- amorphous titanium tantalum oxide (Ta/(Ti+Ta) = 0.09): DFT (r2SCAN) (remark: a learned potential made the glass) static dielectric constant 32.706
- Ba2Zr3S8 (C2/m): r2SCAN+rVV10 average volume per atom 27.4 Å3/atom
- 2H-SnS2 (P-3m1), Nb on Sn's site: r2SCAN+rVV10 with HSE06 band edges spectral width of the emission at T = 300 K (h⁺ capture, initial q = 0) 0.30 eV
- Al1 Pd1 Y4 (F$\bar{4}$3m, #216): DFT (r2SCAN) bulk modulus B 63 GPa
- Al2 Mg1 Se4 (P$\bar{4}$2m, #111): DFT (PBEsol) average electron effective mass 0.21 mₑ
- Ga1 N5 Th3 (P4/ncc, #130): r2SCANh (remark: without LO-TO splitting) ω$_{max}$(Γ) 746 1/cm
- Mn2 N1 Ni1 Rh1 (P4/mmm, #123): r2SCAN with spin–orbit coupling MAE/V -1.65 MJ/m³, E$_{MAE}$ -0.30 meV per magnetic atom
- Hf1 Ru4 Y3 (P4/mmm, #123): DFT (r2SCAN) width of the hyperbolic frequency range 0.00 eV, absorptive part ε$_{2}$ of the interband dielectric function averaged from 800 to 2500 nm 15
- Cr1 O4 Re1 (C2/m, #12): r2SCAN+U mean on-site interatomic force constant (IFC) for Cr 362 N/m, mean on-site interatomic force constant (IFC) for Re 591 N/m, mean on-site interatomic force constant (IFC) for O 262 N/m
- copper ferrite (Imma, #74): r2SCAN+U average volume per atom 10.6 Å3/atom
- Ba1 Cd1 S4 Si1 (Ama2, #40): r2SCAN+rVV10 piezoelectric coefficient e$_{33}$ along the direction of its maximum 0.22 C/m², largest d$_{33}$ over all crystal orientations 4.5 pC/N, g$_{33}$,max 60.2 mV m/N, highest piezoelectric charge constant in shear 9.5 pC/N, hydrostatic charge constant (d$_{h}$) 3.7 pC/N, maximum thickness-mode coupling k_t² for longitudinal bulk acoustic waves 1.0 %
- Au4 Ca5 Pd1 (P4/mmm, #123): DFT (r2SCAN) imaginary dielectric function ε$_{2}$ (interband only) at 0.5 eV 18, imaginary dielectric function ε$_{2}$ (interband only) at 0.75 eV 9.1, imaginary dielectric function ε$_{2}$ (interband only) at 1 eV 19, imaginary dielectric function ε$_{2}$ (interband only) at 1.25 eV 11, imaginary dielectric function ε$_{2}$ (interband only) at 1.5 eV 5.5, imaginary dielectric function ε$_{2}$ (interband only) at 2 eV 6.6
- Ag2CdGeTeSe3 (Cm), Ge vacancy, in the growth that favours it most: r2SCAN+rVV10 with HSE06 band edges (remark: further charges may be stable) E$_{form}$ (E$_{F}$ at midgap) 2.16 eV
- Ba2CaRuO6 (Fm-3m): DFT (r2SCAN) imaginary dielectric function ε$_{2}$ (interband only) at 3 eV 4.3, imaginary dielectric function ε$_{2}$ (interband only) at 5 eV 0.09
- Al1 La3 Mg1 S7 (P6$_{3}$, #173): DFT (r2SCAN) Fröhlich coupling constant α for electrons 2.15, electron polaron binding energy E$_{p}$ 76 meV, electron effective mass including polaronic renormalisation 1.4 mₑ, hole Fröhlich coupling constant 2.11, stabilisation energy of the hole polaron 74 meV, polaron mass for holes 1.6 mₑ
- cubic cesium lead chloride (100) on orthorhombic calcium zirconate (010): r2SCAN+rVV10 W$_{sep}$ 1.09 J/m², shortest nearest-neighbor distance across the interface 2.40 Å, interface dipole potential 0.618 eV